DFT results

intermetallic HfW8 (I4/mmm, tetragonal) was studied in DFT (r2SCAN), where its V/N equals 16.3 Å3/atom.